Formula & Space group & Functional & Result \\
\hline
shandite-type Ni₃Sn₂S₂ & R3̄m & PBEsol & unit-cell volume (hexagonal axes, Z = 3) 331.8 Å³; volume per atom 15.80 Å³ \\
silver mercury tin telluride (Ag₂HgSnTe₄) & P4̄2m & r2SCAN+rVV10 & unit-cell volume 800.2 Å³; number of atoms in the cell 24 \\
Mg2NiZn2Ge & C2/m & HSE06 & unit-cell volume (12 atoms) 187.9 Å³ \\
NaAg11Sb4O16 & P2 & HSE06 & unit-cell volume 448.7 Å³; number of atoms in the cell 32 \\
ZrTiPt₂Pd₄ intermetallic & P4/mmm & EAM (force field) & unit-cell volume (8 atoms) 130.8 Å³ \\
Be2SeTe & I-42d & r²SCAN & unit-cell volume 316.8 Å³; number of formula units Z 4; volume per atom 19.80 Å³ \\
ordered Sn₀.₂₅Si₀.₇₅ & R3m & GFN1-xTB (tight binding) & unit-cell volume (hexagonal axes, 12 atoms) 289.5 Å³ \\
LaPd₂SiP & I4mm & optB86b-vdW & unit-cell volume (10 atoms) 178.1 Å³ \\
Zr3TlP2S2 & R-3m & r²SCAN & unit-cell volume (hexagonal axes) 511.7 Å³; number of atoms in the cell 24 \\
cubic perovskite KPaO₃ & - & r²SCAN & unit-cell volume (Z = 1) 82.70 Å³; volume per atom 16.54 Å³ \\
NbW & I41/amd & PBEsol & unit-cell volume (Z = 4) 131.3 Å³; volume per atom 16.41 Å³ \\
Fe3Al & Fm-3m & revTPSS & unit-cell volume (Z = 4) 182.9 Å³ \\